Calculated properties

Crystal, Symmetry, Functional, Mean interband ε2 from 800 to 2500 nm
tetragonal TaRu2Ge, I4/mmm, r²SCAN, 11